1. barium gallium arsenide (BaGa2As2) (space group #14): PET-MAD-S 1.6 (machine-learned potential) volume of the conventional unit cell 517.7 Å³, number of formula units Z 4, volume per atom 25.89 Å³